According to r2SCAN, alpha-ThSi2-type LaSi2 has a unit cell volume (Z = 4) of 262.3 Å³ and a volume per atom of 21.86 Å³.